Simulation summary

(131) BaCuSn2 surface [No. 63] / DFT (r2SCAN) / electron work function 3.4 eV
SiTaTi [No. 139] / DFT (r2SCAN) / lowest Γ-point phonon frequency excluding acoustic modes (imaginary reported as negative) 100.4 cm⁻¹
GePd6Sr2 [No. 164] / DFT (r2SCAN) / E_form -0.6 eV/atom
RbSe2Sm [No. 166], hole transport / r²SCAN+SOC / thermopower at 900 K for a doping level of 1e+18 cm⁻³ 641 μV K⁻¹ / thermopower at 900 K for a doping level of 1e+19 cm⁻³ 444 μV K⁻¹ / thermopower at 900 K for a doping level of 1e+20 cm⁻³ 256 μV K⁻¹ / thermopower at 900 K for a doping level of 1e+21 cm⁻³ 118 μV K⁻¹
natrotantite (Na2O11Ta4), Vac_Ta, site 6b at 0 0 0 / r²SCAN with HSE06 band edges / unpaired electron count at charge +1 0.00 / unpaired electron count at charge 0 1 / unpaired electron count at charge -1 2 / unpaired electron count at charge -5 0.00
Au2InSr3 [No. 123] / DFT (r2SCAN) / density of states at the Fermi energy including spin-orbit interaction 0.64 per eV per atom
Ni5Pt [Cmmm] / DFT (r2SCAN) / absolute value of the spin moment μ_S at the Ni site (SOC included) 0.85 Bohr magnetons / absolute value of the spin moment μ_S at the Pt site (SOC included) 0.34 Bohr magnetons / net spin moment with SOC 4.25 μB per formula unit
Cs2PdBi2 [Cmcm] / r²SCAN+rVV10 shifted to the HSE06 gap / long-wavelength limit of the optical refractive index n_∞ 3.24 / high-frequency dielectric constant ε_∞ 10.5 / 589 nm refractive index 3.15 / long-wavelength Δn 0.409 / refractive-index anisotropy at 589 nm 0.360 / lowest photon energy with direct absorption coefficient α_dir ≥ 1 μm⁻¹ 1.30 eV